Simulation summary

HfZrTi2N4 (Fmmm) by PBE -> cell volume 348.8 Å³, number of atoms in the cell 32
Pb2MgAs2 (No. 166) by r2SCAN+rVV10 -> cell volume (hexagonal axes) 393.0 Å³, number of formula units Z 3
Cu4Ni (No. 12) by PBEsol -> cell volume 110.8 Å³, number of formula units Z 2
B2GaAl2N5 (I-4m2) by TM -> cell volume 172.8 Å³, number of formula units Z 2, volume per atom 8.642 Å³